First-principles data

DFT (r2SCAN) gives O3SnYb (R-3) a formation energy of -2.44 eV per atom.
DFT (r2SCAN) gives AsSe3Zr3 (Cm) a formation energy of -1.45 eV per atom.
DFT (PBEsol) gives GePtZn (P4_2/mmc) a formation energy of -0.38 eV per atom.
hybrid DFT (HSE06) gives LiSbSe2 (C2/c) a formation energy of -0.69 eV per atom.
DFT (r2SCAN) gives C4N4PtZn (P4_2/mcm) a formation energy of 0.09 eV per atom.
DFT (r2SCAN) predicts that As4LaSc3 (Pm-3m) (remark: doubtful: it includes the strain energy of another functional's geometry) has a formation energy of -1.52 eV per atom.
Measurements on MgSe (phase not stated) find a formation enthalpy of -272.9 kJ/mol. SCAN predicts that NiAs-type MgSe has a formation energy of -1.42 eV per atom.
DFT (r2SCAN) gives TiTaC (R3m) a formation energy of -0.69 eV per atom.
DFT (r2SCAN) gives CeGeIr (Pnma) a formation energy of -0.93 eV per atom.
DFT (r2SCAN) predicts that MoRhTi2 (Fm-3m) has a formation energy of -0.54 eV per atom.
DFT (r2SCAN) predicts that BrILi2 (I-42d) has a formation energy of -1.56 eV per atom.
WC gives a sheet of S5SeSn2Zr (remark: doubtful: it includes the strain energy of another functional's geometry) a formation energy of -0.76 eV per atom.
r²SCAN+U predicts that LiFeF4 (P21212) has a formation energy of -2.82 eV per atom.
rev-vdW-DF2 predicts that BiTeY (P4/nmm) has a formation energy of -1.05 eV per atom.
DFT (r2SCAN) predicts that AgAlTi2 (P4/mmm) has a formation energy of -0.21 eV per atom.
DFT (r2SCAN) predicts that La4Mn3O12 (Im-3m) has a formation energy of -2.91 eV per atom.
optB86b-vdW gives TlSiP (P-3m1) a formation energy of -0.08 eV per atom.
DFT (r2SCAN) gives Li3N3ReSr (R-3) a formation energy of -0.79 eV per atom.
DFT (r2SCAN) gives Sr3Al4Si2 (P-3m1) a formation energy of -0.38 eV per atom.
DFT (PBEsol) predicts that NbSiTi2 (I-4) has a formation energy of -0.54 eV per atom.
r²SCAN+rVV10 predicts that Tl2Pt3SeS3 (Cm) has a formation energy of -0.46 eV per atom.
DFT (r2SCAN) predicts that Pd7Rh6Th4 (Im-3m) has a formation energy of -0.76 eV per atom.
r²SCANh gives Li2BeO2 (I-42d) a formation energy of -2.41 eV per atom.
Experimentally, VI2 (P-3m1) has a formation enthalpy of -262 kJ/mol (298 K). DFT (r2SCAN) gives VI2 (Pbcn) a formation energy of -0.77 eV per atom.